Calculated properties

wurtzite BP (space group P63mc), at 300 K by r2SCAN → a-axis κ$_{ph}$ within one 100 nm crystallite 98 W m-1 K-1, κ$_L$ ∥ b (within one 100 nm grain) 98 W m-1 K-1, lattice thermal conductivity along the c axis within a single 100 nm grain 82 W m-1 K-1